* double perovskite Ba2CoReO6: r²SCAN+U 5p-projected electron count per Ba site in the occupied bands 5.9, occupied Ba 5p band center relative to the valence band maximum -12.63 eV, 3d-projected electron count per Co site in the occupied bands 7.2, occupied Co 3d band center relative to the valence band maximum -4.36 eV, 5d-projected electron count per Re site in the occupied bands 4.0, occupied Re 5d band center relative to the valence band maximum -6.24 eV
* La8CuSn2 (#12): r²SCAN free-carrier plasma energy without interband screening 1.88 eV, minimum unscreened plasma energy over polarizations 1.53 eV, lowest plasmon frequency 11.52 eV, LSPR quality factor −ε′/ε″ (λ = 633 nm) 0.23, opaque-surface solar absorptance α_sol 39 %, daylight transmission at 10 nm thickness 24 %